Task: estimate the BLYP result for MnGe3SSe3 [Cm] (remark: not the ground state; doubtful: it includes the strain energy of another functional's geometry).
Answer: ΔEf -0.19 eV per atom

Q: What does r2SCAN+U give for AgVP2O7 [P21/c]?
A: The volume is 12.0 Å³ per atom.